Calculated properties

| Crystal | Symmetry | Functional | Result |
|---|---|---|---|
| TlSbO3 | P63mc | r2SCAN+rVV10 | unit cell volume 181.3 Å³; number of atoms in the cell 10 |
| Dy2IrRu3Si4 | C222 | GGA-PBEsol | cell volume 324.7 Å³; number of formula units Z 2 |